Simulation summary

GGA-PBEsol predicts that tetragonal CoTi3Cu4 in P4mm (+1.8% shear strain between [110] and [001]) has a near-Fermi-level density of states (DOS, window half-width ≈ 0.2 eV) of 1.033 states/eV per atom, a strain energy of 0.922 meV per atom and a shear stress component of 1.282 GPa.

HSE gives Au incorporated on the Ni sublattice in monoclinic WNi4 in C2/m (1 in 24) a substitution energy of 0.59 eV.

r2SCAN+rVV10 predicts that hexagonal aluminium monoselenide in P-6m2 (at 600 K) has a κ-weighted median phonon group velocity for transport along the most conductive direction of 2.1 km/s and a median heat-carrier lifetime in the most thermally conductive direction of 16 ps.

r²SCAN predicts that cubic Rb2AgInF6 in Fm-3m has a mean atomic volume of 17.7 Å^3/atom.

r2SCAN+rVV10 predicts that CdZnSe2 in Cm (at 300 K) has a lattice thermal conductivity along the a axis within a single 100 nm grain of 2.3 W/(m·K), a phonon thermal conductivity in the b direction inside one 100 nm grain of 3.1 W/(m·K) and a lattice thermal conductivity κ_L of an individual 100 nm crystallite along the c axis of 2.6 W/(m·K).

r²SCAN gives orthorhombic CoIr5 in Cmmm a degree of elongation of the equilibrium particle shape of 1, a degree of flatness of the equilibrium particle shape of 1, an area-averaged γ of the equilibrium crystal shape (ECS) of 2.57 J/m^2 and a ΔE_f (5 nm particle) of 0.304 eV per atom.

r²SCAN predicts that tetragonal TmBi2O4Cl in P4/mmm has an ε(0) of 23.0.

r2SCAN+rVV10 gives Pt(100) (Fm-3m) deposited on GaN(10-10) (P63mc) (remark: this method failed a lab check: work of separation) an ideal work of separation (W_sep) of 2.95 J/m^2.

r²SCAN gives hexagonal Ca3PdSn3Ge2 in P-62m a calcium 3d density of states at the Fermi energy per eV per calcium atom of 0.21, a palladium 4d density of states at the Fermi energy per eV per palladium atom of 0.32, a tin 5s density of states at the Fermi energy per eV per tin atom of 0.11, a tin 5p density of states at the Fermi energy per eV per tin atom of 0.33, a germanium 4s density of states at the Fermi energy per eV per germanium atom of 0.071 and a germanium 4p density of states at the Fermi energy per eV per germanium atom of 0.28.

PET-OMat-S (machine-learned potential) predicts that rhombohedral BaSrZnAl in R3m has an arithmetic mean of the Voigt and Reuss shear moduli of 6.43 GPa, an aggregate Young's modulus Y (VRH) of 17.48 GPa, an elastic stiffness constant C11 of 35.02 GPa, an elastic stiffness constant C12 of 23.22 GPa, an elastic stiffness constant C13 of 12.74 GPa and an elastic stiffness constant C33 of 25.64 GPa.

r²SCAN gives ScMgPd2 in P4/mmm a real part ε_1 of the complex permittivity for 633 nm light of -4.9 and an Im(ε) at 633 nm of 11.

HSE predicts that tetragonal Sr4As2O in I4/mmm has a calculated band gap of 1.83 eV.

r2SCAN shifted to the HSE06 gap predicts that MgHgS2 in Cm has a zero-frequency electronic refractive index of 2.34, an optical permittivity ε_opt of 5.45, an index of refraction at 589 nm of 2.62, a long-wavelength Δn of 0.020, a birefringence at a wavelength of 589 nm of 0.148 and a photon energy at which the direct absorption coefficient reaches 1 μm⁻¹ of 2.12 eV.

GGA-PBEsol gives tetragonal ordered YTa0.5Nb0.5Pb in P-4m2 a ΔH_f of -0.23 eV per atom.

MACE-MPA-0 (machine-learned potential) predicts that hexagonal Ti3Pb in P63/mmc has a lowest Γ-point phonon frequency excluding acoustic modes (imaginary reported as negative) of 55.39 cm^-1.

GGA-PBEsol gives Be4ZrTi in Immm (+1% biaxial strain in the (001) plane) (remark: without LO-TO splitting) a maximum zone-center phonon frequency (no LO-TO splitting) of 637 cm^-1.

r²SCAN predicts that tetragonal Y2Zn5Ga3 in P-4m2 has a volume-normalized absorption cross section of a small nanosphere in water (400–700 nm) of 13 μm²/μm³ and a volume-normalized absorption cross section of a small nanosphere in water (700–1350 nm) of 5.2 μm²/μm³.

r²SCAN gives an isolated Ga solute atom in epsilon-Fe2N-type tungsten hemicarbide (remark: it replaces W) an enthalpy of dissolution per solute atom at saturation of 1.74 eV and a volume change of 0.1 Å³ per solute atom.

r2SCAN+rVV10 gives tetragonal Rb2CdI2Cl2 in I4/mmm an electron effective mass in the ab plane of 0.44 m₀ and an electron effective mass along c of 0.59 m₀.

r2SCAN shifted to the HSE06 gap predicts that tetragonal KNaGdNbO5 in P4/nmm has a photon energy at which the direct absorption coefficient reaches 1 μm⁻¹ of 5.75 eV, a calculated offset of the absorption onset above the band gap of 1.02 eV, a photon energy at which the direct absorption coefficient reaches 10 μm⁻¹ of 5.90 eV, an optical absorption coefficient for vertical transitions at a wavelength of 589 nm of 0.00 per μm and an ideal solar cell efficiency η (thickness L = 0.5 μm, direct absorption) of 0.0 %.

r²SCAN predicts that a TaV2 contact to AlP(001) has an interfacial energy γ of 0.40 J/m^2.

HSE predicts that monoclinic Cs2MgPu2Se6 in C2/m has a calculated E_g^dir of 1.33 eV.

HSE gives tetragonal CsNaAu in I4/mmm a calculated band gap of 0.00 eV.

r²SCAN gives monoclinic Au7In2SnSb2 in C2/m a ΔH_f of -0.03 eV per atom.

r²SCAN gives monoclinic Y5Al4 in P21/c a shortest Al–Al distance of 2.64 Å and a NN Y–Al separation of 2.99 Å.

r²SCAN predicts that monoclinic Sc2PdGa2 in C2/m has a principal EFG component V_zz at the Pd site of 6.92 ×10²¹ V/m², a η of the EFG at Pd of 0.49, a Pd quadrupolar coupling magnitude of 110 MHz and a maximum palladium nuclear quadrupole resonance (NQR) frequency of 31.8 MHz.

r2SCAN, from the Fermi surface gives PbP in Pmma an average Drude plasma frequency of 5.44 eV.

r²SCAN gives Ti4CON2 in P2/m a ħω_p (intraband, unscreened) of 5.23 eV, a minimum Drude plasma frequency over polarization directions of 4.03 eV, an energy of the lowest-lying plasmon of 12.53 eV, a localised surface plasmon Q factor (−ε_1/ε_2) for 633 nm light of 0.87, a fraction of incident sunlight absorbed by an opaque specimen of 36 % and a daylight transmittance of a 10 nm film of 48 %.

r²SCAN predicts that IrPdSb in P21/m has a rigidity modulus of 50.4 GPa, a Young's modulus of 136 GPa, a Poisson's ratio of 0.35, a mass per unit volume of 13.2 g cm⁻³, a bulk modulus under hydrostatic loading of 141 GPa and an A_U of 0.80.

r²SCAN gives tetragonal TaCo4Al3 in P4/mmm a mass per unit volume of 8.688 g cm⁻³, an average nearest-neighbour interatomic distance of 2.462 Å, an a of 2.791 Å, a c of 12.21 Å and a ⟨d⟩ from the Ta site to its 8 NNs of 2.672 Å.

r²SCAN predicts that tetragonal Sr3AlO4F in I4/mcm has a principal EFG component V_zz at the Al site of -1.54 ×10²¹ V/m², a η of the EFG at Al of 0.00, an Al quadrupolar coupling magnitude of 5.45 MHz, a maximum aluminum nuclear quadrupole resonance (NQR) frequency of 1.64 MHz, a principal EFG component V_zz at the O site of -2.06 ×10²¹ V/m² and a η of the EFG at O of 0.25.

GGA-PBEsol predicts that rhombohedral LiOsBi2O6 in R3 (remark: doubtful: the smearing may have much effect on the result) has a magnetic moment per atom of 0.29 μ_B/atom.